Calculated properties

tetragonal carbon dioxide (P4_2/mnm), B(C) by r2SCAN+rVV10, against HSE06's band edges (remark: relaxed again to a volume 9% smaller than its try's) → defect's acceptor level, above the valence-band top 3.90 eV, defect's deepest level, from the nearer band edge 3.90 eV, peak of the defect's emission 4.24 eV, defect's classical barrier to capture 15.57 eV
triclinic Ge4SeS3 (P-1), In(Ge) by r2SCAN+rVV10, against HSE06's band edges → defect's acceptor level, above the valence-band top 0.63 eV, defect's deepest level, from the nearer band edge 0.63 eV
rhombohedral Al2SeS (R3m), Cd(Al) by r2SCAN+rVV10, against HSE06's band edges (remark: relaxed again to a c axis 11% shorter than its try's) → defect's acceptor level, above the valence-band top 0.26 eV, defect's deepest level, from the nearer band edge 0.26 eV